Simulation summary

crystal & case & theory & remark & result \\
\hline
wurtz-stannite Ag2CdSiS4 & +2.4% shear strain between [010] and [100] & HSE06 hybrid DFT & - & lowest optical phonon frequency at Γ (imaginary shown as negative) 35.09 1/cm \\
amorphous Zn-Al-O (cation ratio Zn:Al = 80:20) & - & r2SCAN with HSE06's shift & a learned potential made the glass & index of refraction (n) for 633 nm light 1.928 \\